First-principles data

1. Ca2Pd2Ga3 [C2/m]: r²SCAN resistivity times mean free path along worst axis 26.7 ×10⁻¹⁶ Ω m²
2. Sc4Rh2PtGa [R-3m, #166]: r²SCAN resistivity times mean free path along worst axis 12.9 ×10⁻¹⁶ Ω m²
3. Nb3AsTe3 [P63/m]: r²SCAN resistivity times mean free path along worst axis 86.9 ×10⁻¹⁶ Ω m²
4. Sc2Hf4Sn3N3 [C2/c]: r²SCAN resistivity times mean free path along worst axis 26.5 ×10⁻¹⁶ Ω m²
5. Ca2Pd4ZnSi3 [P-4m2, #115]: r²SCAN resistivity times mean free path along worst axis 21.1 ×10⁻¹⁶ Ω m²
6. ordered ScTe0.5S0.5 [P63/mmc, #194]: r²SCAN resistivity times mean free path along worst axis 80.2 ×10⁻¹⁶ Ω m²
7. YSc2 [C2/m, #12]: r²SCAN resistivity times mean free path along worst axis 68.0 ×10⁻¹⁶ Ω m²
8. MnAl [Pmma, #51]: r²SCAN resistivity times mean free path along worst axis 22.7 ×10⁻¹⁶ Ω m²
9. Hf3Ni2Si4 [C2/m, #12]: r²SCAN resistivity times mean free path along worst axis 31.1 ×10⁻¹⁶ Ω m²
10. RbLiCmO3 [Cmcm]: r²SCAN resistivity times mean free path along worst axis 265 ×10⁻¹⁶ Ω m², spin polarisation of current 100 %
11. MnFe2 [Immm, #71]: r²SCAN resistivity times mean free path along worst axis 18.1 ×10⁻¹⁶ Ω m²
12. BaSr2Al4 [Immm, #71]: r²SCAN resistivity times mean free path along worst axis 42.2 ×10⁻¹⁶ Ω m²
13. NbCo [Cmcm, #63]: r²SCAN resistivity times mean free path along worst axis 41.1 ×10⁻¹⁶ Ω m²
14. Rh2FeSi [P4/mmm, #123]: r²SCAN resistivity times mean free path along worst axis 11.4 ×10⁻¹⁶ Ω m², spin polarisation of current 23 %
15. Y6AuC3 [P21/m, #11]: r²SCAN resistivity times mean free path along worst axis 80.4 ×10⁻¹⁶ Ω m², spin polarisation of current 0.0 %
16. Ba4Sb2F [I4/mmm, #139]: r2SCAN+rVV10 resistivity times mean free path along worst axis 53.7 ×10⁻¹⁶ Ω m²
17. Ir2FeAl [P4/mmm]: r²SCAN resistivity times mean free path along worst axis 31.9 ×10⁻¹⁶ Ω m², spin polarisation of current 22 %
18. Ag2ZnGa3 [Pmm2, #25]: r²SCAN resistivity times mean free path along worst axis 10.6 ×10⁻¹⁶ Ω m²
19. Ti6NbGa5 [Immm]: r²SCAN resistivity times mean free path along worst axis 30.4 ×10⁻¹⁶ Ω m², spin polarisation of current 40 %
20. Hf4CO [I41md, #109]: r²SCAN resistivity times mean free path along worst axis 36.3 ×10⁻¹⁶ Ω m²
21. Y3SbS [Pnma]: r2SCAN+rVV10 resistivity times mean free path along worst axis 106 ×10⁻¹⁶ Ω m², spin polarisation of current 25 %
22. Mg5Au2In2 [Cmce, #64]: r²SCAN resistivity times mean free path along worst axis 16.6 ×10⁻¹⁶ Ω m²
23. Mg2PtBi [P4/mmm, #123]: r²SCAN resistivity times mean free path along worst axis 13.0 ×10⁻¹⁶ Ω m²
24. Ta5Mo4Ni [P4/mmm]: r²SCAN resistivity times mean free path along worst axis 20.0 ×10⁻¹⁶ Ω m²